Simulation summary

formula, symmetry, functional, result
Nb6InSi, No. 200, r²SCAN, interband imaginary permittivity ε″ at 0.5 eV 105; interband imaginary permittivity ε″ at 0.75 eV 61; interband imaginary permittivity ε″ at 1 eV 37; interband imaginary permittivity ε″ at 1.25 eV 39; interband imaginary permittivity ε″ at 1.5 eV 30; interband imaginary permittivity ε″ at 2 eV 25
ScVRh4Ga2, P4/mmm, r²SCAN, interband imaginary permittivity ε″ at 3 eV 17; interband imaginary permittivity ε″ at 5 eV 11
TaB2, No. 141, r²SCAN, interband imaginary permittivity ε″ at 0.5 eV 68; interband imaginary permittivity ε″ at 0.75 eV 51; interband imaginary permittivity ε″ at 1 eV 41; interband imaginary permittivity ε″ at 1.25 eV 35; interband imaginary permittivity ε″ at 1.5 eV 28; interband imaginary permittivity ε″ at 2 eV 17
HfNiIrGa, No. 119, r²SCAN, interband imaginary permittivity ε″ at 0.5 eV 46; interband imaginary permittivity ε″ at 0.75 eV 36; interband imaginary permittivity ε″ at 1 eV 26; interband imaginary permittivity ε″ at 1.25 eV 24; interband imaginary permittivity ε″ at 1.5 eV 29; interband imaginary permittivity ε″ at 2 eV 30